Simulation summary

When ordered CdSe$_{0.5}$Te$_{0.5}$ (space group P3m1) is calculated with Stillinger-Weber (force field), the unit-cell volume (4 atoms) is 122.9 Å³ and the volume per atom is 30.73 Å³.